Computed values

Within r²SCAN+U, Mo2O5 [C2/c] is found to have a theoretical density of 4.27 g cm⁻³ and an energy above the convex hull of competing phases of 34 meV atom⁻¹.

Within PBE, MgHf2Al3 [P63/mmc] is found to have a theoretical density of 7.03 g cm⁻³, an energy above the convex hull of competing phases of 58 meV atom⁻¹, a cohesive energy of 4.40 eV atom⁻¹ and a N(EF) of 0.58 per eV per atom.

Zr3N2 [Immm, No. 71] was studied in PBEsol, where its theoretical density equals 7.01 g cm⁻³ and its N(EF) equals 0.40 per eV per atom.

RbYBeF6 [P21/m, No. 11] was studied in r2SCAN, where its theoretical density equals 4.01 g cm⁻³, its energy above the convex hull of competing phases equals -20 meV atom⁻¹ and its cohesive energy equals 5.44 eV atom⁻¹.

LiTi2SbO6 [R3, No. 146] was studied in r2SCAN, where its theoretical density equals 4.63 g cm⁻³ and its cohesive energy equals 5.67 eV atom⁻¹.

As measured, BiMnO3 (perovskite) has a density of 8.43 g/cm³ (from unit-cell volume). monoclinic perovskite BiMnO3 [C2/c, No. 15] was studied in r2SCAN, where its theoretical density equals 8.50 g cm⁻³, its energy above the convex hull of competing phases equals 34 meV atom⁻¹, its cohesive energy equals 4.48 eV atom⁻¹ and its N(EF) equals 0.04 per eV per atom.

AgNiF4 [I-4m2] was studied in r²SCAN+U, where its theoretical density equals 4.85 g cm⁻³ and its energy above the convex hull of competing phases equals 126 meV atom⁻¹.

WSi2N4 [R3m] was studied in r2SCAN, where its theoretical density equals 6.63 g cm⁻³, its energy above the convex hull of competing phases equals -72 meV atom⁻¹ and its cohesive energy equals 6.32 eV atom⁻¹.

Experiment gives ZnGa2Se4 (defect chalcopyrite, I-4) a density of 5.21 g/cm³ (structure uncertain). Within r2SCAN, ZnGa2Se4 [Pmm2, No. 25] is found to have a theoretical density of 5.05 g cm⁻³, an energy above the convex hull of competing phases of 50 meV atom⁻¹ and a cohesive energy of 3.19 eV atom⁻¹.

In experiments on AgAsS2 (smithite, C2/c), the density is 4.88 g/cm³ (directly measured on mineral). AgAsS2 [Cc, No. 9] was studied in r2SCAN, where its theoretical density equals 4.78 g cm⁻³, its energy above the convex hull of competing phases equals 22 meV atom⁻¹ and its cohesive energy equals 3.07 eV atom⁻¹.

YAs2P3 [P21/m, No. 11] was studied in r2SCAN, where its theoretical density equals 4.16 g cm⁻³, its energy above the convex hull of competing phases equals 115 meV atom⁻¹ and its cohesive energy equals 3.86 eV atom⁻¹.

Experiment gives CaTiO3 (perovskite, Pnma) a density of 4 g/cm³ (approximate). Within r2SCAN, CaTiO3 [P21/c, No. 14] is found to have a theoretical density of 3.52 g cm⁻³ and a cohesive energy of 6.42 eV atom⁻¹.